## ScAg₆LuSb₄S₁₂ (space group R3, no. 146)
r2SCAN+rVV10 results
heat of formation: -0.6 eV per atom

## ordered SrSe₀.₂S₀.₈ (space group C2/m, no. 12), selenium on the sulfur site, site 4i at 0.4 0 0.1, in the growth that favours it most
r2SCAN+rVV10 with HSE06 band edges results
formation energy (EF = Eg/2): 0.04 eV

## IrNiW₂ (space group Pmmm, no. 47)
r2SCAN results
real part ε1 of the complex permittivity for 633 nm light: 0.49
imaginary part of the relative permittivity at 633 nm: 35

## PdBiLa₄Se₃ (space group R3m, no. 160)
r2SCAN+rVV10 results
average volume per atom: 29 Å3/atom

## Li8CoO6 (space group P63cm)
r2SCAN+U results
main component Vzz of the EFG tensor at Co: 4.16 ×10²¹ V/m²
electric field gradient asymmetry η at the cobalt nucleus: 0.00
unsigned quadrupole coupling constant (QCC) of Co: 42.3 MHz
highest-frequency Co NQR line: 9.06 MHz

## CaGa2As2 (space group R-3m), (10-11) surface, ending in half a plane of Ca over As
r2SCAN results
γ_surf: 0.8 J/m²

## NbMgAc₂O₆ (space group P2₁/c, no. 14)
r2SCAN results
energy above hull (E_hull): 25 meV atom⁻¹
cohesive energy: 6.55 eV per atom
crystallographic density Dx: 8.26 g cm⁻³
ΔEf with SOC: -3.322 eV per atom

## SrCa3Ir (space group C2/m)
r2SCAN results
abs. cross section per particle volume (small sphere in water, 400–700 nm): 38 μm²/μm³
abs. cross section per particle volume (small sphere in water, 700–1350 nm): 7.5 μm²/μm³

## Ir₃Rh₃W₂ (space group Amm2, no. 38)
r2SCAN results
average volume per atom: 14 Å3/atom

## Mg3Cd2Zn3O8 (space group Pm), neutral Mg vacancy (site 3 of 3), 32-atom cell
r2SCAN+D3(BJ)-ATM results
net spin magnetization integrated over the cell: 2 Bohr magnetons
largest local magnetic moment (spin contribution): 0.523 Bohr magnetons

## C₂₄H₁₆Cd₂N₁₄O₆ (space group P-1, no. 2)
r2SCAN+rVV10 results
calculated energy band gap: 2.1 eV

## K4AgCu3F12 (space group I4/mmm)
r2SCAN+U results
heat of formation: -2.3 eV per atom

## VNbHf₂N₄ (space group P-1, no. 2), P-1 order with 80% unlike pairs
r2SCAN results
crystallographic density Dx: 10.61 g cm⁻³
average distance from each atom to its closest neighbor: 2.123 Å
a: 5.388 Å
b: 6.240 Å
unit-cell parameter c: 6.340 Å

## LaFeO₃(100) [Pnma] on a CdTe(110) [F-43m] substrate
r2SCAN+rVV10 with HSE06 band edges results
valence band offset ΔEv (positive if lower in CdTe): -1.60 eV
conduction band offset ΔEc (positive if lower in CdTe): 0.770 eV

## monoclinic LaTaO4 (space group P21/c), Co on Ta's site
r2SCAN with HSE06 band edges results
unpaired electron count at charge +3: 3
unpaired electron count at charge -3: 3
unpaired electron count at charge -4: 2

## cadmium diarsenide (CdAs₂) (space group I4₁22, no. 98), neutral arsenic monovacancy, As-rich
r2SCAN+rVV10 results
energy of formation with atoms fixed at their unrelaxed positions: 2.77 eV